Q: What does CHGNet 0.3.0 (machine-learned potential) give for Ga3AlN4 [P3m1]?
A: The unit cell volume (16 atoms) is 182.9 Å³.

Task: estimate the DFT-r2SCAN result for MgS₂ [Pa3̄, No. 205].
Answer: unit cell volume (12 atoms) 226.8 Å³

Q: What does DFT-r2SCAN give for half-Heusler ScPtSb?
A: The unit cell volume (12 atoms) is 256.3 Å³.

Q: What does HISS give for Cs₂PdSe₂ [Pbam, No. 55]?
A: The unit cell volume (Z = 2) is 325.3 Å³.

Task: estimate the PET-OMAD-S (machine-learned potential) result for K₆Si₂O₇ [P2₁/c, No. 14].
Answer: unit cell volume 505.8 Å³, number of atoms in the cell 30 and volume per atom 16.86 Å³

Task: estimate the r2SCAN+U result for Mg₂CoO₄ [Imma, No. 74].
Answer: unit cell volume 281.4 Å³ and number of formula units Z 4

Task: estimate the DFT-r2SCAN result for Na₂Li₂B₂O₅ [Cmcm, No. 63].
Answer: unit cell volume 436.9 Å³, number of atoms in the cell 44 and volume per atom 9.930 Å³

Q: What does PBE+D3(BJ) give for Mo₂Se₃Te [P3̄m1, No. 164]?
A: The unit cell volume is 249.5 Å³, the number of formula units Z is 2 and the volume per atom is 20.79 Å³.

Task: estimate the DFT (LDA) result for ordered Hf₀.₃₇₅Zr₀.₆₂₅N [R3̄m, No. 166].
Answer: unit cell volume (hexagonal axes, 48 atoms) 548.2 Å³ and volume per atom 11.42 Å³

Task: estimate the r2SCAN+rVV10 result for Sn₅AsTe₄ [I4, No. 79].
Answer: unit cell volume (Z = 2) 599.0 Å³

Q: What does PBE+D3(BJ) give for inverse perovskite Ba₃PbO?
A: The unit cell volume (5 atoms) is 163.0 Å³.

Q: What does DFT-HSE06 give for MgAl₂Se₄ [I4̄2m, No. 121]?
A: The unit cell volume (14 atoms) is 355.1 Å³.

Task: estimate the HSEsol result for Sr₂MgP₂ [Cmc2₁, No. 36].
Answer: unit cell volume (Z = 4) 523.6 Å³ and volume per atom 26.18 Å³

Task: estimate the PET-OMAD-S (machine-learned potential) result for In2Te5 [I4/m].
Answer: unit cell volume (Z = 2) 464.1 Å³

Task: estimate the r2SCAN+rVV10 result for Rb3SmTb2S6 [C2/m].
Answer: unit cell volume 659.8 Å³ and number of formula units Z 2

Q: What does DFT-PBEsol give for WCo₄Au₄ [Cm, No. 8]?
A: The unit cell volume (Z = 2) is 252.6 Å³.

Task: estimate the PBEsol+D3(BJ) result for stannite CuZn₂GaSe₄ [I4̄2m, No. 121].
Answer: unit cell volume (16 atoms) 341.7 Å³

Task: estimate the DFT-r2SCAN result for YNi₄Ge₂ [P4₂/mnm, No. 136].
Answer: unit cell volume (14 atoms) 194.9 Å³

Q: What does PET-OMat-S (machine-learned potential) give for Cr₂Ir₃Rh₉Pd₂ [Fmm2, No. 42]?
A: The unit cell volume is 894.0 Å³, the number of atoms in the cell is 64 and the volume per atom is 13.97 Å³.

Task: estimate the DFT-r2SCAN result for MgHgZn₂O₄ [I4̄2m, No. 121].
Answer: unit cell volume 208.8 Å³ and number of atoms in the cell 16

Task: estimate the r2SCAN+rVV10 result for LiBa₂InS₄ [I4̄, No. 82].
Answer: unit cell volume 418.6 Å³ and number of atoms in the cell 16

Q: What does AM05 give for NiFe₂ [I4/mmm, No. 139]?
A: The unit cell volume is 64.94 Å³, the number of atoms in the cell is 6 and the volume per atom is 10.82 Å³.

Task: estimate the DFT-HSE06 result for InNbO4 [C2/m].
Answer: unit cell volume 340.0 Å³, number of formula units Z 4 and volume per atom 14.17 Å³

Q: What does DFT-r2SCAN give for Li₂MgGeS₄ [Pc, No. 7]?
A: The unit cell volume is 335.4 Å³ and the number of formula units Z is 2.

Task: estimate the DFT-PBEsol result for Au₂InSn [Cm, No. 8].
Answer: unit cell volume 718.5 Å³ and number of atoms in the cell 32

Task: estimate the DFT-r2SCAN result for Sc₅Al₂As [I4/mcm, No. 140].
Answer: unit cell volume 657.6 Å³ and number of formula units Z 4

Task: estimate the optB88-vdW result for SiCl3 [R-3].
Answer: unit cell volume (hexagonal axes, 24 atoms) 666.6 Å³

Task: estimate the rev-vdW-DF2 result for InAsSe₃ [Cmc2₁, No. 36].
Answer: unit cell volume (20 atoms) 497.6 Å³

Task: estimate the r2SCAN+rVV10 result for Ru₂O₂BrCl₃ [C2, No. 5].
Answer: unit cell volume 300.3 Å³, number of atoms in the cell 16 and volume per atom 18.77 Å³

Q: What does r2SCANh give for copper metagermanate (CuGeO₃) [Pnma, No. 62]?
A: The unit cell volume is 211.4 Å³ and the number of formula units Z is 4.

Q: What does DFT-PBEsol give for CoNiSi [Pnma, No. 62]?
A: The unit cell volume (Z = 4) is 125.3 Å³.

Q: What does DFT-r2SCAN give for TiV₃O₈ [Pm, No. 6]?
A: The unit cell volume is 188.1 Å³ and the number of atoms in the cell is 12.